Calculated properties

hybrid DFT (HSE06) predicts that CaZr2O2N2 (R-3m, no. 166) has a highest vibration at Γ, without the longitudinal shift, in HSE06 of 780 cm⁻¹, a strength of the strongest infrared line in HSE06 of 4658 km/mol per formula unit, a strength per volume of all the infrared lines in HSE06 of 87.62 km/mol per Å³, a share of the strongest infrared line in the strength of all, in HSE06 of 52 % and a frequency of the strongest infrared line in HSE06 of 543 cm⁻¹.
hybrid DFT (HSE06) gives PbMnO(BO3) (Pnma, no. 62) a highest vibration at Γ, without the longitudinal shift, in HSE06 of 1381 cm⁻¹, a strength of the strongest infrared line in HSE06 of 1789 km/mol per formula unit, a strength per volume of all the infrared lines in HSE06 of 73.25 km/mol per Å³, a share of the strongest infrared line in the strength of all, in HSE06 of 27 % and a frequency of the strongest infrared line in HSE06 of 1181 cm⁻¹.